DFT results

Formula	Space group	Theory	Narrowing of the bands at the Fermi level by G0W0 from r2SCAN [%]	Occupied bandwidth by G0W0 from r2SCAN [eV]	Quasiparticle weight Z at the Fermi level by G0W0 from r2SCAN
Ba3Zn2As4	C2/m, #12	G₀W₀@r2SCAN	-12	5.34	0.681
Ca4S3	R-3m, #166	G₀W₀@r2SCAN	-24	2.35	0.617